Simulation summary

Within r2SCAN + SOC, HfGeTe (space group P4/nmm, no. 129) (remark: The undoped crystal's own electrons and holes change the coefficient by 10 μV/K or more up to 10²¹ per cm³ at 300 K, up to 10²¹ at 600 K and up to 10²¹ at 900 K, and the second set's often at heavier doping and lower temperature too. Those values, of which some even have their sign reversed, hang on the overlap, and on giving electrons and holes the same relaxation time. r2SCAN can close a real gap. HSE06 gives these bands no gap) is found to have an intrinsic a-axis conductivity per unit relaxation time (σ_a/τ) at T = 300 K of 360 ×10¹⁸ per Ω m s, an intrinsic a-axis conductivity per unit relaxation time (σ_a/τ) at T = 600 K of 360 ×10¹⁸ per Ω m s, an intrinsic a-axis conductivity per unit relaxation time (σ_a/τ) at T = 900 K of 360 ×10¹⁸ per Ω m s, a ratio of c-axis electrical conductivity to relaxation time at 300 K without doping of 19 ×10¹⁸ per Ω m s, a ratio of c-axis electrical conductivity to relaxation time at 600 K without doping of 19 ×10¹⁸ per Ω m s and a ratio of c-axis electrical conductivity to relaxation time at 900 K without doping of 19 ×10¹⁸ per Ω m s. Within HSE06, Rh₈Cu intermetallic (space group I4/mmm, no. 139) is found to have a theoretical bandgap energy of 0.0 eV. Within r2SCAN, Ir₄Al₁₃ intermetallic (space group C2/m, no. 12) is found to have a mass density of 7.00 g/cm³, a signed distance to the hull of all other phases (positive above) of 33 meV per atom, a cohesive energy (E_coh) of 5.09 eV/atom and a DOS at E_F of 0.24 per eV per atom. CsCuGeS4 (space group P42/mnm) was studied in r2SCAN, where its shear elastic modulus equals 5 GPa and its Young's modulus of elasticity equals 12 GPa. Within r2SCAN with HSE06 band edges, a N substitutional on O (N_O) in yttrium hafnium oxide Y₄Hf₃O₁₂ (space group P1̄, no. 2) (site 2i at 0.48 0.12 0.41) is found to have a zero-phonon line for electron capture in charge state 0 of 3.90 eV, a structural relaxation energy after a defect of charge 0 captures an electron of 1.28 eV, a mean phonon energy ħω for electron capture at q = 0 of 48 meV, a lower bound to the Huang-Rhys S factor for electron capture at a centre in charge state 0 of 26.9 and an emission peak energy for radiative electron capture in charge state 0 of 2.62 eV. Within HSE06, the indium sulfide InS (space group C2/m, no. 12) is found to have a theoretical bandgap in the monolayer limit of 2.79 eV. Within r2SCAN+rVV10, the cesium silver niobium telluride Cs₂AgNbTe₄ (space group Fddd, no. 70) is found to have a magnetization M of 0.0 μ_B/atom. Within r2SCAN+rVV10, Fd-3m LuIr2(110) on Fm-3m CaF2(110) is found to have a minimum distance across the interface d_min of 2.22 Å and an interface dipole potential step ΔV of 2.31 eV.